Simulation summary

tetrataenite (FeNi) was studied in DFT-PBEsol, where its electronic mean free path λ at T = 300 K weighted by contribution to the current equals 48 nm and its transport spin polarization P (majority minus minority) equals 75 %.
ScMnPt6 [P4/mmm] was studied in DFT-PBEsol, where its electronic mean free path λ at T = 300 K weighted by contribution to the current equals 7.4 nm and its transport spin polarization P (majority minus minority) equals 10 %.
GdCuAs2 [P4/nmm] was studied in DFT-PBEsol, where its electronic mean free path λ at T = 300 K weighted by contribution to the current equals 9.1 nm and its unsigned degree of spin polarization of the electric current equals 0.0 %.
Within DFT-PBEsol, GdRu2Si2 [I4/mmm] is found to have an electronic mean free path λ at T = 300 K weighted by contribution to the current of 8.7 nm and a transport spin polarization P (majority minus minority) of 22 %.